Crystal & Method & Δn (HSE06) & HSE06 refractive index \\
\hline
N-melilite (Y$_2$Si$_3$O$_3$N$_4$) & HSE06, on the structure from r²SCAN, of the electrons alone, at long wavelengths & 0.005 & 2.004 \\